{"compound": "Hf₄N₅", "space_group": "I4/m", "method": "r2SCAN meta-GGA", "spectral reflectance R(λ) at 450 nm [%]": 30, "spectral reflectance R(λ) at 550 nm [%]": 19, "spectral reflectance R(λ) at 633 nm [%]": 14, "spectral reflectance R(λ) at 650 nm [%]": 13}
{"compound": "TaCo2Al5", "space_group": "I4/mmm", "method": "r2SCAN meta-GGA", "mean atomic volume [Å3/atom]": 13.5}
{"compound": "Cu₃Tb₃Sb₄", "space_group": "I4̄3d", "method": "HSE06 hybrid DFT", "remark": "4f levels left out", "theoretical band gap [eV]": 0.58}
{"compound": "Mg₂K₃F₇", "space_group": "I4/mmm", "method": "HSE06 hybrid DFT", "theoretical Eg (direct) [eV]": 9.21, "theoretical band-gap energy (incl. SOC) [eV]": 9.01}